Calculated properties

- BaGeTeO₆ [P312]: DFT-r2SCAN NLO coefficient d_powder 0.82 pm/V, d_max for E(2ω) ∥ E(ω) 1.19 pm/V, nonlinear optical Miller delta δM 0.072 pm/V
- chalcopyrite silver aluminum sulfide: DFT-r2SCAN NLO coefficient d_powder 2.96 pm/V, d_max for E(2ω) ∥ E(ω) 4.05 pm/V, nonlinear optical Miller delta δM 0.038 pm/V